Computed values

| compound | symmetry | method | remark | magnetic moment [μB/formula unit] |
|---|---|---|---|---|
| terbium silver oxide (TbAgO2) | R-3m, no. 166 | DFT-r2SCAN | 4f moments left out | 0.00 |
| Co-Fe compound CoFe | C2/c, no. 15 | TPSS | another spin order may be lower | 4.43 |
| lanthanum nickel cobalt oxide (La2NiCoO6) | R-3, no. 148 | DFT-HSE06 | - | 3.0 |
| La-Pd compound LaPd | Pm-3m, no. 221 | DFT-PBE | - | 0.00 |